Computed values

NaSnCl3 [Pm] was studied in HSE06, where its mean Na-site bond distance (CN = 4) equals 2.749 Å.